Simulation summary

Formula & Space group & Case & Functional & Surface energy averaged over both terminations [J m⁻²] & Tensile surface stress averaged over both faces and all in-plane directions [N/m] \\
\hline
(001)-oriented tetragonal RhSrGe3 surface & I4mm, No. 107 & terminated by half a plane of Sr over Ge and, on the other side, terminated by half a plane of Sr over Rh & DFT-r2SCAN & 1.19 & 0.7 \\
(111)-oriented full-Heusler GaVFe2 surface & - & terminated by half a plane of Fe over V and, on the other side, terminated by half a plane of Fe over Ga & DFT-r2SCAN & 2.47 & 1.0 \\